We ran GGA-PBEsol on orthorhombic MoSeO4 (Cmmm) (remark: not the ground state) and found that its cell volume (Z = 2) is 137.5 Å³.
When rhombohedral ZrV4O12 (R-3) is calculated with r2SCAN+U, the cell volume (hexagonal axes, 102 atoms) is 1661 Å³ and the volume per atom is 16.28 Å³.
We ran optB86b-vdW on rhombohedral BaLi2Ga (R-3m) and found that its cell volume (hexagonal axes) is 315.5 Å³ and its number of atoms in the cell is 12.
When monoclinic AgCuFeF6 (C2/c) is calculated with r2SCAN+U, the cell volume is 493.6 Å³, the number of atoms in the cell is 36 and the volume per atom is 13.71 Å³.
We ran HSE03 on YTiN2 (R-3m) and found that its cell volume (hexagonal axes) is 138.7 Å³ and its number of atoms in the cell is 12.
We ran r²SCAN on tetragonal LiIrSb (P4/nmm) and found that its cell volume is 110.1 Å³ and its number of formula units Z is 2.
We ran r2SCAN+rVV10 on Cu2BeGeSe4 (I-4) and found that its cell volume (Z = 2) is 320.5 Å³.
When cubic NbV3Rh12 (Im-3m) is calculated with GGA-PBEsol, the cell volume is 435.2 Å³, the number of formula units Z is 2 and the volume per atom is 13.60 Å³.